Calculated properties

* NiCuSn2 (space group P-3m1): PBE energy of formation -0.15 eV/atom
* K2LiWSb3O12 (space group P312): r²SCAN energy of formation -1.89 eV/atom
* Ti2CuAl5 (space group P4/mmm): r²SCAN energy of formation -0.45 eV/atom
* Cs2PdAu (space group P-3m1): r2SCAN+rVV10 energy of formation -0.15 eV/atom
* ScInAlN3 (space group P3m1): r2SCAN+rVV10 energy of formation -1.18 eV/atom
* Ru2NiPtGeSi3 (space group Pm), (1+1) SL: rSCAN (remark: doubtful: it includes the strain energy of another functional's geometry) energy of formation -0.52 eV/atom
* Ca2PBr (space group R-3m): r²SCAN energy of formation -1.81 eV/atom
* NaPaF6 (space group Fm-3m): r²SCAN energy of formation -3.81 eV/atom
* TiCl3 (titanium trichloride) (space group C2/m): r2SCAN+rVV10 energy of formation -1.98 eV/atom; vs experiment: TiCl3 (trigonal): formation enthalpy = -721.7 kJ/mol (298 K)
* NaNi3B2 (space group P6_222): r²SCAN energy of formation -0.20 eV/atom
* InAuPdCu (space group P3m1): PBEsol energy of formation -0.03 eV/atom
* Zr2Tc (space group I4/mmm): PBEsol energy of formation -0.26 eV/atom
* Ta3Ir2Be7 (space group R-3m): PBE energy of formation -0.26 eV/atom
* Bi25O24Cl27 (space group Cm): r2SCAN+rVV10 energy of formation -1.48 eV/atom
* Hg4CdO5 (space group C2): HSE06+D3 energy of formation -0.45 eV/atom
* NaNbF6 (sodium hexafluoroniobate) (space group Fm-3m): HSE06 energy of formation -3.28 eV/atom
* Au2Zn2Sn (space group I4/mmm): r²SCAN energy of formation -0.13 eV/atom
* PtSe2 (space group Fd-3m): r²SCAN energy of formation -0.46 eV/atom
* FeBe3 (space group P6_3/mmc): r²SCAN energy of formation -0.10 eV/atom
* ZrHfC (space group R3m): SevenNet-l3i5 (machine-learned potential) energy of formation -0.72 eV/atom
* YCdSn (space group Pnma): PBEsol energy of formation -0.56 eV/atom
* ErPaO4 (space group P4/mmm): r²SCAN energy of formation -4.05 eV/atom
* YPt5P (space group P4/mmm): PBEsol energy of formation -0.83 eV/atom
* In2GaSb3 (space group I-4m2): PET-OMAD-S (machine-learned potential) energy of formation -0.08 eV/atom
* Pb3Mo2F12 (space group P-6): r²SCAN energy of formation -2.54 eV/atom
* CaHf(BO3)2 (space group R-3): r²SCAN energy of formation -3.20 eV/atom
* MgZr3N (space group Pm-3m): PBEsol energy of formation -0.81 eV/atom
* TbMnMoO6 (space group C2/m): r2SCAN+U energy of formation -2.45 eV/atom
* Nb6RhPd (space group Pm-3): r2SCAN+rVV10 energy of formation -0.24 eV/atom
* hexagonal lanthanum hydroxide: r2SCAN+rVV10 energy of formation -2.12 eV/atom; vs experiment: formation enthalpy = -1410 kJ/mol, or -2.0877 eV/atom (298.15 K)
* Li3As (lithium arsenide) (space group Fm-3m): HSE06 energy of formation -0.78 eV/atom; vs experiment: Li3As (P63/mmc): formation enthalpy = -340 kJ/mol
* KNaAsP2 (space group Fmmm): r2SCAN+rVV10 energy of formation -0.48 eV/atom